| compound | symmetry | functional | result |
|---|---|---|---|
| TiW$_{2}$O$_{8}$ | P-3m1, No. 164 | MACE-MPA-0+D3(BJ) (machine-learned potential) | elastic stiffness constant C$_{44}$ 10.36 GPa; Poisson's ratio (Voigt–Reuss–Hill average) 0.402; longitudinal acoustic velocity (polycrystalline average) 3.730 km s⁻¹; speed of sound (shear waves, polycrystal) 1.512 km s⁻¹; Debye temperature from elastic constants 200.7 K |
| SrMgZn$_{3}$ | I-4m2, No. 119 | PET-MAD-S 1.6 (machine-learned potential) | elastic stiffness constant C$_{44}$ 27.51 GPa; Poisson's ratio (Voigt–Reuss–Hill average) 0.345 |
| MgIn$_{2}$Te$_{4}$ | I4/m, No. 87 | PET-OMAD-S (machine-learned potential) | elastic stiffness constant C$_{44}$ 8.16 GPa; Poisson's ratio (Voigt–Reuss–Hill average) 0.262; longitudinal acoustic velocity (polycrystalline average) 2.308 km s⁻¹; speed of sound (shear waves, polycrystal) 1.310 km s⁻¹; Debye temperature from elastic constants 134.5 K |
| Ge₄SSeTe₂ | R3m | MACE-MPA-0 (machine-learned potential) | elastic stiffness constant C$_{44}$ 7.73 GPa; Poisson's ratio (Voigt–Reuss–Hill average) 0.359; longitudinal acoustic velocity (polycrystalline average) 2.716 km s⁻¹; speed of sound (shear waves, polycrystal) 1.274 km s⁻¹; Debye temperature from elastic constants 145.6 K |